DFT results

When NaLa2OsO6 in P21/c (at 600 K) is calculated with r2SCAN, the median MFP of heat-carrying phonons is 16 nm, the median vg (heat carriers) is 2.6 km s⁻¹ and the median lifetime of heat-carrying phonons is 5.4 ps.

We ran r2SCAN on Ba3Ge6N2O12 in P-3 (at 600 K) and found that its median MFP of heat-carrying phonons is 5.7 nm, its median vg (heat carriers) is 2.2 km s⁻¹ and its median lifetime of heat-carrying phonons is 2.4 ps.

When Ga2Mg2Se5 in P-3m1 (at 300 K) is calculated with r2SCAN+rVV10, the median MFP of heat-carrying phonons is 31 nm, the median vg (heat carriers) is 2.1 km s⁻¹ and the median lifetime of heat-carrying phonons is 15 ps.

We ran r2SCAN+U on CrO3Sc in Pnma (at 300 K) and found that its median MFP of heat-carrying phonons is 22 nm, its median vg (heat carriers) is 4.1 km s⁻¹ and its median lifetime of heat-carrying phonons is 4.1 ps.

We ran r2SCAN+rVV10 on Ca2P2Se6 in R-3 (at 300 K) and found that its median MFP of heat-carrying phonons is 28 nm, its median vg (heat carriers) is 1.8 km s⁻¹ and its median lifetime of heat-carrying phonons is 13 ps.

When HfTe3 in P2_1/m (at 600 K) is calculated with r2SCAN+rVV10, the median MFP of heat-carrying phonons is 15 nm, the median vg (heat carriers) is 1.7 km s⁻¹ and the median lifetime of heat-carrying phonons is 7.9 ps.

When SrCdB2O5 in C2/c (at 300 K) is calculated with r2SCAN, the median MFP of heat-carrying phonons is 28 nm, the median vg (heat carriers) is 2.5 km s⁻¹ and the median lifetime of heat-carrying phonons is 11 ps.

When Fe4O11Sr4 in Cmmm (at 600 K) is calculated with r2SCAN+U, the median MFP of heat-carrying phonons is 4.4 nm, the median vg (heat carriers) is 3.0 km s⁻¹ and the median lifetime of heat-carrying phonons is 1.4 ps.